Task: estimate the DFT-r2SCAN result for Fe4 Ga1 Mn1 O24 Sc2 Y8 in P2_1/c.
Answer: cell volume V (Z = 2) 916.8 Å³ and volume per atom 11.46 Å³

Q: What does PET-OMat-S (machine-learned potential) give for KZnCoH6 in P312?
A: The unit cell volume is 98.41 Å³ and the number of formula units Z is 1.

Q: What does r2SCAN+D3(BJ)-ATM give for C3 Si2 in Imma?
A: The unit cell volume (Z = 4) is 221.4 Å³ and the volume per atom is 11.07 Å³.

Q: What does DFT-PBE give for WMoN2 (tungsten molybdenum nitride) in P-3m1?
A: The cell volume V (4 atoms) is 40.54 Å³.

Q: What does DFT-PBE give for ScTiGe (scandium titanium germanide) in I4/mmm?
A: The unit cell volume is 223.6 Å³ and the number of formula units Z is 4.

Task: estimate the HSE06+D3 result for SbF3 (antimony trifluoride) in Ama2.
Answer: volume of the conventional unit cell (16 atoms) 259.7 Å³

Task: estimate the DFT-r2SCAN result for Cd5 S1 Te4 in Imm2.
Answer: conventional cell volume (20 atoms) 660.5 Å³

Task: estimate the DFT-PBEsol result for PbBrCl (lead bromochloride) in Cmmm.
Answer: unit cell volume (Z = 4) 419.4 Å³

Task: estimate the PET-OMat-S (machine-learned potential) result for YNi2P2 in I4/mmm.
Answer: volume of the unit cell (Z = 2) 140.6 Å³ and volume per atom 14.06 Å³

Task: estimate the DFT-r2SCAN result for Zr7In in Fm-3m.
Answer: unit cell volume (Z = 4) 735.0 Å³

Task: estimate the DFT-r2SCAN result for As3 Ga3 In2 P2 in R3m.
Answer: unit-cell volume (hexagonal axes, 30 atoms) 718.8 Å³

Task: estimate the r2SCAN+rVV10 result for kusachiite (copper bismuth oxide).
Answer: cell volume 412.4 Å³ and number of formula units Z 4

Task: estimate the MACE-MPA-0+D3(BJ) (machine-learned potential) result for Sr2ZrTiO6 in I4/m.
Answer: unit-cell volume 261.3 Å³, number of formula units Z 2 and volume per atom 13.06 Å³

Task: estimate the r2SCAN+rVV10 result for Ag2 Br1 I1 Te4 in C2.
Answer: volume of the conventional unit cell (16 atoms) 529.9 Å³

Q: What does DFT-r2SCAN give for Cl2 Fe2 O5 Sr3 in I4/mmm?
A: The conventional cell volume is 371.8 Å³ and the number of atoms in the cell is 24.

Task: estimate the DFT (LDA) result for HfZrTi4N6 (hafnium zirconium titanium nitride) in C2.
Answer: volume of the conventional unit cell 239.5 Å³ and number of formula units Z 2

Task: estimate the HSE12 result for the Rh-Pt-Al compound RhPt2Al3 in P4/mmm.
Answer: unit-cell volume 83.37 Å³ and number of formula units Z 1

Q: What does DFT-r2SCAN give for Hg3Cd4Te6I2 in P3m1?
A: The volume of the conventional unit cell (30 atoms) is 1101 Å³.

Q: What does DFT-r2SCAN give for Be2 Ge1 O4 in I-4?
A: The cell volume V (Z = 2) is 127.1 Å³.

Q: What does DFT-r2SCAN give for MgRh2Tl in I4/mmm?
A: The unit cell volume is 258.2 Å³ and the number of formula units Z is 4.

Task: estimate the LAK result for Ba2YInTe5 (barium yttrium indium telluride) in Cmc2_1.
Answer: unit-cell volume (Z = 4) 1413 Å³

Task: estimate the DFT-PBE result for ScGaO3 in C2/m.
Answer: cell volume V (Z = 4) 228.0 Å³

Q: What does r2SCAN+D3(BJ)-ATM+SOC give for Al4 As4 Ga1 P1 in Imm2?
A: The cell volume V is 442.3 Å³ and the number of formula units Z is 2.

Task: estimate the optB86b-vdW result for In2CrTe4 in P-3m1.
Answer: volume of the unit cell (Z = 1) 229.0 Å³ and volume per atom 32.71 Å³